Computed values

Q: What does DFT (r2SCAN) give for Ag2SeS3 (space group Cc)?
A: The Se-site Vzz is -26.7 ×10²¹ V/m² and the electric field gradient asymmetry η at the selenium nucleus is 0.07.

Task: estimate the r2SCAN+rVV10 result for La12Sn5S28 (space group P1).
Answer: average QTAIM charge of La 1.95 e, average QTAIM charge of Sn 1.60 e and average QTAIM charge of S -1.12 e

Q: What does r2SCAN+U give for wolframite-type NiMoO4 (space group P2/c) (at 600 K)?
A: The lattice thermal conductivity is 4.3 W/(m K), the κ_lat without phonon-isotope scattering is 4.3 W/(m K), the phonon thermal conductivity for a grain size of 100 nm is 3.6 W/(m K), the thermal diffusivity α (lattice only) is 1.2 mm²/s, the isochoric volumetric heat capacity is 3.56 MJ/(m³ K) and the Cv-weighted anharmonic phonon linewidth as % of frequency is 4.5.

Q: What does DFT (r2SCAN) give for a-Si0.714B0.114N0.171:H (30 at.% H, mass density 2.081 g cm⁻³) (remark: a learned potential made the glass)?
A: The static k value is 11.3.

Q: What does isotropic Eliashberg theory in r2SCAN give for Hf3CSb (space group Cmcm)?
A: The superconducting transition temperature from isotropic Eliashberg theory is 0.2 K.

Task: estimate the HSE06 with spin–orbit coupling result for α-WO3 (space group P4/nmm).
Answer: intrinsic carrier conc. (T = 900 K) 5.5e+15 per cm³

Q: What does r2SCAN+U+rVV10 give for CsRbNiCl4 (space group P21/m)?
A: The E(VB) − E(VB−1) in the spin channel of the valence-band maximum is 0.05 eV.

Q: What does DFT (r2SCAN) give for the random-alloy phase of Al0.746Rh0.254 (space group Fm-3m)?
A: The cell volume per atom is 14.7 Å^3/atom.

Task: estimate the DFT (r2SCAN) result for Cs7RbSn4Br6Cl18 (space group Cmm2).
Answer: mass density 3.65 g cm⁻³, energy relative to competing phases 4 meV/atom and cohesion energy 3.09 eV atom⁻¹

Task: estimate the r2SCAN+rVV10 result for AsHS2 (space group Pna21).
Answer: density of states effective mass for electrons 3.3 mₑ, effective conduction band density of states (300 K) 1.5e+20 per cm³, spacing of the two lowest CBs 0.00 eV, effective mass of a hole (m*h) 2.4 mₑ, hole DOS effective mass 6.0 mₑ and effective density of states for holes at T = 300 K 3.7e+20 per cm³

Q: What does DD-RSH-CAM give for Sb on the Se site in BaSe3 (space group P-421m) (2c (0, 0.5, 0.17))?
A: The (+/0) charge transition level above the VBM is 0.68 eV, the (+/0) charge transition level below the CBM is 1.47 eV, the (0/-) charge transition level above the VBM is 1.11 eV and the (0/-) charge transition level below the CBM is 1.04 eV.

Task: estimate the DFT (r2SCAN) result for ThRu4Sb12 (space group Im-3).
Answer: hull distance 0.0 meV/atom, cohesion energy 4.00 eV atom⁻¹, mass density 8.61 g cm⁻³ and SOC-corrected formation energy -0.370 eV atom⁻¹